Calculated properties

According to PBEsol+DMFT, the (11-20) facet of intermetallic Mn3Fe5 (R-3m, #166) (3.6 Å film) (remark: not the ground state) has an electronic specific-heat coefficient γ of 127.36 mJ/(mol K²).
At the PBEsol+DMFT level, intermetallic Ta2MoOs (Fm-3m, #225) shows an electronic specific-heat coefficient γ of 3.028 mJ/(mol K²).
According to PBEsol+DMFT, ScNi2P2 (I4/mmm) has an electronic specific-heat coefficient γ of 3.595 mJ/(mol K²).
According to PBEsol+DMFT, intermetallic HgHfTiAg (Cmm2, #35) has an electronic specific-heat coefficient γ of 4.300 mJ/(mol K²).
According to PBEsol+DMFT, tetragonal SrRuO3 (I4/mcm, #140) (+2% uniaxial strain along [001]) has an electronic specific-heat coefficient γ of 38.280 mJ/(mol K²). Experiment gives unstrained SrRuO3 (Pnma) a Sommerfeld coefficient of 33 mJ/(mol K²).
At the PBEsol+DMFT level, intermetallic NiSn (P6_3/mmc, #194) (on the lattice of PtSn) shows an electronic specific-heat coefficient γ of 4.884 mJ/(mol K²).
According to PBEsol+DMFT, intermetallic Mg3Y2Co2 (C2/m, #12) (+1.5% biaxial strain in the (010) plane) has an electronic specific-heat coefficient γ of 17.584 mJ/(mol K²).
At the PBEsol+DMFT level, the (100) surface of MoAl4 (I4/m) (6.5 Å film) shows an electronic specific-heat coefficient γ of 8.285 mJ/(mol K²).
According to PBEsol+DMFT, nickel cobalt oxide (NiCoO2) (R-3m, #166) has an electronic specific-heat coefficient γ of 11.396 mJ/(mol K²).
At the PBEsol+DMFT level, PtCo5Al6 (Cmmm) shows an electronic specific-heat coefficient γ of 38.11 mJ/(mol K²).
At the PBEsol+DMFT level, Ru2Pt2CuAgAl12 (I4mm) shows an electronic specific-heat coefficient γ of 12.83 mJ/(mol K²).
At the PBEsol+DMFT level, NbSn3Se7Te (P3m1, #156) shows an electronic specific-heat coefficient γ of 13.90 mJ/(mol K²).
According to PBEsol+DMFT, SrPdAuSiGe (C2, #5) has an electronic specific-heat coefficient γ of 4.965 mJ/(mol K²).
According to PBEsol+DMFT, intermetallic Y4Co3Zn (Pmm2, #25) (+1% biaxial strain in the (010) plane, other dimensions held) has an electronic specific-heat coefficient γ of 39.088 mJ/(mol K²).
According to PBEsol+DMFT, intermetallic Hf2V (P4/nmm, #129) has an electronic specific-heat coefficient γ of 9.714 mJ/(mol K²).
At the PBEsol+DMFT level, intermetallic TiCoNi2 (P4/mmm, #123) shows an electronic specific-heat coefficient γ of 20.884 mJ/(mol K²).